DFT results

According to PBEsol, BeHg2ZnS4 (P3m1) has a volume of the unit cell (Z = 1) of 165.8 Å³.
According to r²SCAN-L, Al3N2As (P3m1) has a volume of the unit cell of 169.1 Å³ and a number of atoms in the cell of 12.